DFT results

| compound | symmetry | case | functional | remark | result |
|---|---|---|---|---|---|
| HfVSn2S8 | P3m1 | under biaxial strain of +1% in the (0001) plane | r2SCAN+D3(BJ) | - | DOS within ~0.4 eV of E_F 0.231 states/eV per atom; DOS spin polarization near E_F 87.32 %; max. atomic spin moment m_s 1.387 Bohr magnetons; E(ε) − E(0) 1.708 meV per atom; average of the two in-plane principal stresses (tension taken as positive) 1.324 GPa |
| SrMgAg2In2 | C2/m | - | PBEsol | - | DOS within ~0.4 eV of E_F 0.419 states/eV per atom |
| Hf3Rh2Al3 | P-62m | - | HSE06 | - | DOS within ~0.4 eV of E_F 0.377 states/eV per atom |
| La6BiSe5 | C2/m | substitutional Te on the Se site (TeSe) (site 1 of 3), 1 in every 15 substituted | LDA | - | DOS within ~0.4 eV of E_F 0.510 states/eV per atom |
| Pt2NiCu5 | Pbam | neutral Cu vacancy (VCu) (site 2 of 3), 32-atom supercell | HSE06 | - | DOS within ~0.4 eV of E_F 0.359 states/eV per atom |
| Y4In2O | P2_1/m | under biaxial strain of +2% in the (001) plane | vdW-DF2 | - | DOS within ~0.4 eV of E_F 0.711 states/eV per atom |
| SrAgCuSi2 | F222 | - | vdW-DF-cx | - | DOS within ~0.4 eV of E_F 0.321 states/eV per atom |
| Ag2Sn | P-62m | neutral Ag vacancy (VAg) (13-fold site), 27-atom supercell | r2SCAN+rVV10 | - | DOS within ~0.4 eV of E_F 0.302 states/eV per atom |
| Ag2Cu2O3 | I4_1/amd | under 6 GPa pressure | r2SCAN | doubtful | DOS within ~0.4 eV of E_F 0.134 states/eV per atom; max. atomic spin moment m_s 0.608 Bohr magnetons |
| Ti2WTa2C5 | R-3m | - | PBEsol | - | DOS within ~0.4 eV of E_F 0.322 states/eV per atom |
| TiPd2 | I4/mmm | substitutional Li on the Pd site (LiPd), 1 in every 18 substituted | HSE12s | - | DOS within ~0.4 eV of E_F 0.429 states/eV per atom |
| LaFeIn5 | P4/mmm | neutral H interstitial, 28-atom cell | PBEsol | not the ground state; doubtful | DOS within ~0.4 eV of E_F 0.551 states/eV per atom; DOS spin polarization near E_F -3.04 %; total spin magnetic moment of the cell 0.363 Bohr magnetons; max. atomic spin moment m_s 1.922 Bohr magnetons |
| Ti2TeSe5 | Pm | - | rVV10 | - | DOS within ~0.4 eV of E_F 0.274 states/eV per atom; Hill shear modulus 15.28 GPa; E_VRH 39.47 GPa; maximum phonon frequency at Γ (simulation cell) 295.8 cm⁻¹; enthalpy of mixing ΔH_mix from the P21/m end members TiSe3 and TiTe3 0.228 meV per atom; Hill-averaged Poisson ratio 0.291 |
| Sc2ZnAl2 | P4/mbm | - | r2SCAN | - | DOS within ~0.4 eV of E_F 0.475 states/eV per atom |
| Co5NiCu2 | Pmm2 | substitutional Ru on the Co site (RuCo) (next to 8 Co and 4 Cu), 1 in every 20 substituted | r2SCAN | - | DOS within ~0.4 eV of E_F 0.821 states/eV per atom; DOS spin polarization near E_F -63.78 %; max. atomic spin moment m_s 1.978 Bohr magnetons |
| Mg2FeO4 | Cmmm | parallel spin configuration | PBEsol | - | DOS within ~0.4 eV of E_F 0.455 states/eV per atom; DOS spin polarization near E_F -99.92 %; max. atomic spin moment m_s 1.753 Bohr magnetons |